Simulation summary

VWIr3 (P-1); DFT-r2SCAN; energy above hull: 93 meV/atom; cohesive energy: 7.17 eV/atom; states at Fermi level: 0.74 per eV per atom; unenhanced Sommerfeld coefficient: 8.70 mJ/(mol K²); density: 18.8 g/cm³; formation energy with spin-orbit coupling: -0.369 eV/atom
In$_3$Au$_4$Ba (P4/mmm); DFT-r2SCAN; energy above hull: 97 meV/atom; cohesive energy: 3.30 eV/atom; states at Fermi level: 0.36 per eV per atom; unenhanced Sommerfeld coefficient: 6.80 mJ/(mol K²); density: 10.39 g/cm³; formation energy with spin-orbit coupling: -0.423 eV/atom